Calculated properties

| Formula | Symmetry | Case | Method | Remark | Result |
|---|---|---|---|---|---|
| Ba<sub>4</sub>AuBi<sub>2</sub> | No. 166 | - | r2SCAN+rVV10 | - | states at the Fermi level 0.65 per eV per atom |
| C12H18N4O6 | P21/c | - | r2SCAN+rVV10 | - | theoretical band gap 2.4 eV |
| AgMgInF6 | P42nm | electrons | r2SCAN with spin–orbit coupling | - | highest power factor over relaxation time (300 K) 3.0 ×10¹⁰ W/(m K² s); highest power factor over relaxation time (600 K) 8.5 ×10¹⁰ W/(m K² s); highest power factor over relaxation time (900 K) 16 ×10¹⁰ W/(m K² s) |
| TaW<sub>4</sub> | No. 87 | - | vdW-DF-cx | - | density of states within about 0.2 eV of the Fermi level 0.371 states/eV per atom |
| Li<sub>3</sub>MoO<sub>4</sub> | No. 59 | - | r2SCAN+U | - | distance to the next valence band of its spin 0.02 eV |
| Ag<sub>2</sub>InGaS<sub>4</sub> | No. 82 | Va<sub>S</sub> center | r2SCAN with HSE06 band edges | - | unpaired electrons (charge +2) 0.00; unpaired electrons (charge 0) 0.00; unpaired electrons (charge -1) 1 |
| Fe<sub>2</sub>CoGa | No. 216 | - | PBEsol | - | lowest optical phonon at the zone centre (negative if imaginary) 218.6 cm⁻¹ |
| PaMnH<sub>5</sub> | No. 71 | - | r²SCAN | - | theoretical band gap with spin-orbit coupling 0.00 eV |
| Ni<sub>2</sub>Ir | No. 71 | (110) surface plane | r²SCAN | - | surface energy 2.2 J/m2 |
| AgGaGeS<sub>4</sub> | No. 82 | Al<sub>Ge</sub> center, growth conditions giving the lowest defect formation energy | r2SCAN with HSE06 band edges | further charges may be stable | formation energy with Fermi level at valence band top (charge +1) 1.37 eV; formation energy with Fermi level at valence band top (charge 0) 0.98 eV; formation energy with Fermi level at valence band top (charge -1) 1.59 eV |
| Ni<sub>2</sub>MnPtO<sub>8</sub> | No. 10 | - | r2SCAN+U | - | shear modulus 88.1 GPa; Young's modulus 220 GPa; Poisson ratio 0.25; density 7.14 g/cm³; hydrostatic bulk modulus 135 GPa; universal anisotropy index 1.4 |
| Nb<sub>10</sub>FeCo | No. 139 | - | r²SCAN | - | magnetic moment 0.1 μB/atom |
| Rb<sub>2</sub>CsNbO<sub>4</sub> | No. 121 | - | G0W0+BSE | - | binding energy of the lowest direct exciton 0.856 eV; refractive index at 589 nm with excitons 1.712 |
| SrCaMgAs<sub>2</sub> | No. 36 | - | r2SCAN+rVV10 | - | shear modulus 31.2 GPa; Young's modulus 76.2 GPa; Poisson ratio 0.22; density 3.81 g/cm³; hydrostatic bulk modulus 42.6 GPa; universal anisotropy index 0.82 |
| Na<sub>2</sub>LaScTe<sub>4</sub> | No. 10 | - | r2SCAN+rVV10 shifted to the HSE06 gap | - | refractive index at long wavelengths 2.69; electronic permittivity 7.24; refractive index at 589 nm 3.21; birefringence at long wavelengths 0.212; birefringence at 589 nm 0.481; onset of direct absorption at 1 per μm 2.34 eV |
| C14 HfAl<sub>2</sub> | - | Al and Hf on each other's sites, charge: 0 | r²SCAN | - | energy to exchange two nearby atoms 2.81 eV |
| Al<sub>2</sub>SnIBr<sub>5</sub> | No. 1 | - | rev-vdW-DF2 | - | formation energy -1.1 eV/atom |
| Sc<sub>2</sub>O<sub>2</sub>S(0001) [P6<sub>3</sub>/mmc]/BaPdS<sub>2</sub>(110) [Cmcm] heterojunction | - | - | r2SCAN+rVV10 with HSE06 band edges | - | valence offset (film less substrate) -1.04 eV; conduction offset (film less substrate) 1.00 eV |
| ZrTi<sub>4</sub>Ni<sub>2</sub> | No. 65 | - | r²SCAN | - | colour CIELAB (L*) 82; colour CIELAB (a*) 0.00; colour CIELAB (b*) 7; colour CIELAB (C*) 7 |
| V2SiTe4 | P21/c | - | HSE06 | - | theoretical layer band gap 1.42 eV |
| Ca<sub>3</sub>MoO<sub>6</sub> | No. 14 | (001) surface plane | r²SCAN | - | surface energy 1.0 J/m2 |
| Mo<sub>2</sub>S<sub>3</sub>Te | - | sheet | HSE06 | doubtful | ionization potential 6.5 eV |
| Hg<sub>3</sub>InAs<sub>3</sub>Se<sub>9</sub> | No. 23 | - | r2SCAN+rVV10 | - | volume 31 Å³/atom |
| berndtite (SnS<sub>2</sub>) | No. 164 | - | r2SCAN with spin–orbit coupling | - | undoped Seebeck coefficient with scattering by density of states (900 K) -894 μV/K |